Calculated properties

## hexagonal Al₃N₂As (#186)
mTASK results
average DOS within approximately ±0.4 eV of the Fermi level: 0.050 states/eV per atom

## S in place of As at the interface of Au(001) on GaAs(001), 1.56×10¹⁴ per cm²
DFT-r2SCAN results
remark: a lone dopant may differ; an idealized interface; this method failed its lab check on Si and Ge
Schottky barrier height change for electrons relative to the clean interface: -0.31 eV

## tetragonal Sr₂Ag₄Ga₃Al (#115)
DFT-r2SCAN results
absolute value of the nuclear quadrupole coupling constant of aluminum: 5.42 MHz
Al NQR frequency ν_NQR (highest line): 1.63 MHz

## tetragonal SrPd₂Zn₄ (#136)
DFT-r2SCAN results
mean atomic volume: 17.6 Å3/atom

## hexagonal Li₂Ca₂Si₂O₇ (#178)
DFT-r2SCAN results
largest phonon frequency in the Brillouin zone: 1053 1/cm
zone-center wavenumber νLO of the highest longitudinal mode: 1053 1/cm
centroid of the phonon DOS: 447 1/cm
Debye temperature from the mean phonon frequency: 857 K
largest gap in the vibrational density of states (VDOS): 167 1/cm
zero-point energy (ZPE): 83.1 meV per atom

## cubic Ca₄P (#221)
r²SCAN+rVV10 results
ratio of absorption cross-section to particle volume for a small sphere suspended in water at wavelengths of 400 to 700 nm: 32 μm²/μm³
ratio of absorption cross-section to particle volume for a small sphere suspended in water at wavelengths of 700 to 1350 nm: 12 μm²/μm³

## monoclinic C₂H₆MnO₆ (#14)
DFT-HSE06 results
calculated min. direct gap: 5.07 eV

## trigonal LiZrSe₂ (#164)
DFT-r2SCAN results
compression modulus: 56 GPa

## RbLiHfSe3 (P21/m)
r²SCAN+rVV10 shifted to the HSE06 gap results
static refractive index n(0): 2.42
electronic part of the relative permittivity (εel): 5.85
n(589 nm): 2.74
long-wavelength birefringence: 0.261
589 nm birefringence: 0.613
photon energy hν at the 1 per micron onset of direct absorption: 2.22 eV

## CuNb2Sb3 (P-4m2), +0.75% uniaxial strain along [001]
MN12-SX results
average DOS within approximately ±0.2 eV of the Fermi level: 0.393 states/eV per atom

## A15 Ti₃Pt, Pb atom occupying a Ti lattice site (Pb_Ti), site fraction 1/24
DFT-HSE06 results
remark: doubtful: it includes the strain energy of another functional's geometry
substitution energy E_sub: 0.96 eV

## orthorhombic VRh(1 1 0) surface (#65)
DFT-r2SCAN results
surface energy per unit area: 2.43 J m-2

## RhPd2Pt3 (P4/mmm)
DFT-r2SCAN results
Fermi-level DOS including spin-orbit effects: 1.52 per eV per atom

## Ba2Pb (Pnma), electrons
r²SCAN+SOC results
remark: The undoped crystal's own electrons and holes change the coefficient by 10 μV/K or more up to 10¹⁸ per cm³ at 300 K, up to 10¹⁹ at 600 K and up to 10²⁰ at 900 K, and the second set's often at heavier doping and lower temperature too. Those values hang on the gap, and on giving electrons and holes the same relaxation time. r2SCAN usually makes a gap too narrow
absolute Seebeck coefficient S(T = 600 K) at doping level N = 1e+18 cm⁻³: -82 uV/K
absolute Seebeck coefficient S(T = 600 K) at doping level N = 1e+19 cm⁻³: -175 uV/K
absolute Seebeck coefficient S(T = 600 K) at doping level N = 1e+20 cm⁻³: -122 uV/K
absolute Seebeck coefficient S(T = 600 K) at doping level N = 1e+21 cm⁻³: -64 uV/K

## monoclinic Rh₄SnSb₃ (#6)
DFT-r2SCAN results
interband ε2 averaged over 800–2500 nm: 18

## monoclinic NaCa₂MnCl₈ (#10)
r²SCAN+U+rVV10 results
absolute value of the nuclear quadrupole coupling constant of calcium: 2.50 MHz
Ca NQR frequency ν_NQR (highest line): 0.532 MHz
electric field gradient Vzz at Mn: -3.05 ×10²¹ V/m²
asymmetry parameter of the electric field gradient at Mn: 0.09
absolute value of the nuclear quadrupole coupling constant of manganese: 24.3 MHz
Mn NQR frequency ν_NQR (highest line): 7.28 MHz

## monoclinic Ca₄MnFeN₄ (#8)
SOGGA results
remark: not the ground state
magnetic moment per atom: 0.29 μB/atom

## wurtz-stannite AgCd₂GaSe₄
DFT-PBEsol results
softest optical mode frequency at q = 0 (negative if unstable): 30.11 1/cm

## AuCN (R3m)
DFT (LDA) results
remark: doubtful: it relaxed to a cell whose proportions differ from the given one's by over 8%
softest optical mode frequency at q = 0 (negative if unstable): 219.7 1/cm

## tetragonal Sc₂CrAlC (#123)
DFT-r2SCAN results
mean atomic volume: 16.1 Å3/atom

## tetragonal Y₂PdN₂ (#139)
DFT-r2SCAN results
imaginary dielectric function ε2 (interband only) at 0.5 eV: 5.9
imaginary dielectric function ε2 (interband only) at 0.75 eV: 7.4
imaginary dielectric function ε2 (interband only) at 1 eV: 8.4
imaginary dielectric function ε2 (interband only) at 1.25 eV: 14
imaginary dielectric function ε2 (interband only) at 1.5 eV: 30
imaginary dielectric function ε2 (interband only) at 2 eV: 8.8

## rhombohedral SrCa₂Pt₉ (#166)
DFT-r2SCAN results
Fermi-level DOS including spin-orbit effects: 0.52 per eV per atom

## double perovskite Ba₂MnMoO₆
r²SCAN+U and HSE06 results
frequency of the highest polar LO mode: 712 1/cm

## Cu3AsS4 (Amm2)
DFT-r2SCAN results
reflectance (589 nm): 28.82 %
n(589 nm): 2.222
optical extinction coefficient at a wavelength of 589 nm: 1.451
n(193 nm): 2.234
optical extinction coefficient at a wavelength of 193 nm: 1.565
observed: Cu3AsS4 (enargite, Pmn21): refractive index = 3.12 (greatest principal value)

## tetragonal SrLa₄ (#139)
DFT-r2SCAN results
compression modulus: 20 GPa

## tetragonal Cs₃GeF₇ (#127), holes
r²SCAN+SOC results
max. power factor/τ (T = 600 K): 41 ×10¹⁰ W/(m K² s)
max. power factor/τ (T = 900 K): 41 ×10¹⁰ W/(m K² s)

## monoclinic NbBr₄ (#12)
r²SCAN+rVV10 results
compression modulus: 19 GPa

## triclinic MnGa₂SeS₃ (#1)
DFT-r2SCAN results
Pugh's ratio B/G: 1.84
longitudinal sound velocity: 4.40 km/s
transverse sound velocity: 2.47 km/s
Debye-averaged speed of sound: 2.75 km/s
Debye temperature θD: 289 K
minimum lattice thermal conductivity: 0.65 W m⁻¹ K⁻¹

## rhombohedral Cu₃NbSe₃S (#160)
DFT-r2SCAN results
conduction-band Fröhlich electron–phonon coupling constant: 0.124
Eb (electron polaron): 4.6 meV
electron polaron mass: 1.1 m₀
Fröhlich coupling constant α for holes: 0.098
polaron binding energy Ep (holes): 3.7 meV
effective mass of the hole polaron: 0.72 m₀

## monoclinic CoAu₂Sn₄ (#12)
DFT-r2SCAN results
average distance from the Co site to its 8 nearest neighbors: 2.639 Å

## Cs2Rb4ZnFeO5 (Cm)
r²SCAN+U results
me*: 0.46 m₀

## rock-salt MgS (Fm-3m), (210) surface, ending in half a plane of MgS over MgS
DFT-r2SCAN results
energy separation of unfilled surface states below the conduction-band bottom: 0.25 eV
half the trace of the surface stress tensor (tensile positive): 1.0 N/m